Computed values

Compound; Symmetry; Theory; Result
NbW; Fd-3m; r2SCAN meta-GGA; "unit cell volume (16 atoms) 268.0 Å³; volume per atom 16.75 Å³"
SrCeV2O8; I-4m2; r2SCAN+U+rVV10; unit cell volume (24 atoms) 342.7 Å³
Zr4RhGa; I422; r2SCAN meta-GGA; "unit cell volume 238.9 Å³; number of formula units Z 2; volume per atom 19.91 Å³"
PdCoOSe; R3m; DFT (PBE); "unit cell volume (hexagonal axes) 174.5 Å³; number of atoms in the cell 12; volume per atom 14.54 Å³"
Sr5Ta4O15; P-3m1; HSE06 hybrid DFT; unit cell volume (Z = 1) 320.4 Å³
In2Ga3As2N3; C2; PET-MAD-S 1.6 (machine-learned potential); "unit cell volume 339.5 Å³; number of atoms in the cell 20"
CoCr2O4 spinel; -; BLYP; unit cell volume (56 atoms) 603.1 Å³
CsWNF4; P4cc; r2SCAN meta-GGA; "unit cell volume 270.9 Å³; number of atoms in the cell 14"
ordered CuSe1.5S0.5; Pm; r2SCAN meta-GGA; "unit cell volume (6 atoms) 112.7 Å³; volume per atom 18.78 Å³"
NaAlTi3O8; Cm; r2SCAN meta-GGA; unit cell volume (Z = 2) 279.2 Å³
ZnGa2S4; P-3m1; PET-OMat-S+D3(BJ) (machine-learned potential); unit cell volume (14 atoms) 286.7 Å³
CsRhS2; R-3m; DFT (PBEsol); unit cell volume (hexagonal axes, Z = 3) 258.3 Å³
PbCdSe2; P4/mmm; MACE-MPA-0 (machine-learned potential); unit cell volume (Z = 1) 107.6 Å³
Nb4Rh4Ga2BiSb; I-4; r2SCAN meta-GGA; "unit cell volume (24 atoms) 452.8 Å³; volume per atom 18.87 Å³"
SnSTe; P-6m2; PBE+D3(BJ); "unit cell volume 150.7 Å³; number of formula units Z 2"
VW3; Cmmm; PET-OMat-S (machine-learned potential); unit cell volume (8 atoms) 124.1 Å³